DFT results

Calculations on tetragonal CeCuOS (P4/nmm) with PBEsol+SOC yield a magnetic moment per formula unit of 0.91 μB.

With RPBE, we obtain for rhombohedral Co-Ni-Ag compound Co2Ni2Ag (R-3m) (remark: another spin order may be lower) a total magnetic moment of 4.72 μB per formula unit.

Calculations on hexagonal ScRhGe (scandium rhodium germanide) (P-62m) with r2SCAN meta-GGA yield a net magnetic moment of 0.00 μB/formula unit.

With r2SCAN meta-GGA, we obtain for trigonal CuNbS2 (copper niobium sulfide) (P-3m1) a magnetic moment of 0.00 μB per formula unit.

Calculations on Sr2[B(OH)4](PO4) (I-4) with r2SCAN meta-GGA yield a total magnetic moment of 0.00 μB per formula unit.

With HSEsol, we obtain for trigonal Ag2Hg2PdF18 (silver mercury palladium fluoride) (P-3) a magnetic moment per formula unit of 0.00 μB.

Calculations on tetragonal SrMn2P2 (strontium manganese phosphide) (I4/mmm) with r2SCAN+rVV10 yield a magnetic moment of 0.00 μB/formula unit.

With r2SCAN+rVV10, we obtain for monoclinic SrBiTiO3F3 (Pc) a net moment per formula unit of 0.00 μB.

With GGA-PBE, we obtain for trigonal AgGaSeS (P32) a net moment per formula unit of 0.00 μB.

Calculations on triclinic K2MgCr2O8·2H2O (P-1) with r2SCAN+rVV10 yield a net moment per formula unit of 0.00 μB.

With r2SCAN meta-GGA, we obtain for zinc blende SnGe a net magnetic moment of 0.00 μB/formula unit.

With r2SCAN+D4, we obtain for rhombohedral Pt-Bi compound Pt3Bi4 (R-3m) a total magnetic moment per formula unit of 0.00 μB.

With r2SCAN meta-GGA, we obtain for Al6WO12 (R-3) a net moment m per formula unit of 0.00 μB.

With r2SCAN meta-GGA, we obtain for trigonal La6AgIn3Te14 (lanthanum silver indium telluride) (P3) a magnetic moment of 0.00 μB per formula unit.

With revPBE, we obtain for cubic Co-Ni-Cu compound CoNi3Cu8 (Pm-3m) (remark: another spin order may be lower) a total magnetic moment of 1.76 μB/formula unit.

With r2SCAN meta-GGA, we obtain for ZrW2O8 (C2/c) a magnetic moment of 0.00 μB per formula unit.